Calculated properties

Within hybrid DFT (HSE06), W2MoS6 [P-6m2] is found to have an electronic permittivity of 10.1, a refractive index of 3.18, a birefringence of 1.427, a reflectance below the gap of 0.272 and an electronic polarisability of 30.2 Å³ per formula unit.
Within hybrid DFT (HSE06), NaOH [P2_1/m] is found to have an electronic permittivity of 2.22, a refractive index of 1.49, a birefringence of 0.042, a reflectance below the gap of 0.039 and an electronic polarisability of 2.01 Å³ per formula unit. As measured, NaOH (orthorhombic, Cmcm) has a refractive index of 1.47 (at 589 nm, middle principal value).
Within hybrid DFT (HSE06), poitevinite (CuSO4·H2O) is found to have an electronic permittivity of 2.75, a refractive index of 1.66, a birefringence of 0.089, a reflectance below the gap of 0.061 and an electronic polarisability of 7.80 Å³ per formula unit.
Y3WO7 [C222_1] was studied in r2SCAN+U and HSE06, where its electronic permittivity equals 4.20, its ionic permittivity equals 45.7, its refractive index equals 2.05, its birefringence equals 0.039, its reflectance below the gap equals 0.118 and its electronic polarisability equals 17.7 Å³ per formula unit.